Computed values

Formula & Space group & Functional & Remark & Result \\
\hline
TiPd6Al2 & C2/m & r²SCAN & - & field gradient Vzz (Ti) 1.82 ×10²¹ V/m²; field gradient's asymmetry (Ti) 0.26; quadrupole coupling size (Ti) 10.9 MHz; highest NQR line (Ti) 2.31 MHz; field gradient Vzz (Al) -0.68 ×10²¹ V/m²; field gradient's asymmetry (Al) 0.01 \\
W2CoPtNi2 & P4mm & PET-OMat-S (machine-learned potential) & - & elastic constant C44 135.2 GPa; Poisson's ratio (Hill average) 0.330; longitudinal speed of sound in a polycrystal 4.802 km/s; transverse speed of sound in a polycrystal 2.422 km/s; elastic Debye temperature 341.1 K \\
La2MgS4 & Pnma & r²SCAN+rVV10 & without LO-TO splitting & highest zone-center phonon frequency 383 cm-1 \\
K2AuVS4 & Fddd & r²SCAN+rVV10 & - & energy above hull 58 meV/atom; cohesive energy 3.89 eV/atom; density 3.72 g/cm³; formation energy with spin-orbit coupling -1.028 eV/atom \\
Ca2AlRhO6 & P2_1/c & r²SCAN & - & net magnetic moment 0.20 μB/atom \\
double perovskite barium indium niobate & - & r²SCAN & - & bulk modulus 157 GPa \\
C24H16F4N2O4 & P-1 & r²SCAN+rVV10 shifted to the HSE06 gap & - & refractive index at 589 nm (at 40° from c) 1.49; refractive index at 589 nm (at 22° from a) 1.94; refractive index at 589 nm (at 31° from b) 2.04 \\
SrAu3Al2 & P6/mmm & PBEsol & without LO-TO splitting & highest zone-center phonon frequency 322 cm-1 \\
SrMg2Rh & Cmcm & r²SCAN & - & interband ε2 (0.5 eV) 67; interband ε2 (0.75 eV) 43; interband ε2 (1 eV) 26; interband ε2 (1.25 eV) 18; interband ε2 (1.5 eV) 17; interband ε2 (2 eV) 14 \\
InAl2NAs2 & I-4m2 & r²SCAN & without LO-TO splitting & highest zone-center phonon frequency 463 cm-1 \\
Hf(0001) on YSi(111) & - & r²SCAN+rVV10 & - & work of separation 2.93 J/m²; shortest distance across 2.76 Å; contact potential 0.902 eV \\
KLiZn2Br6 & C2/c & r²SCAN+rVV10 shifted to the HSE06 gap & - & onset of direct absorption at 1 per μm 4.72 eV; calculated onset above band gap 0.05 eV; onset of direct absorption at 10 per μm 5.38 eV; direct absorption at 589 nm 0.00 per μm; efficiency of an ideal solar cell 0.5 μm thick by direct absorption 0.0 % \\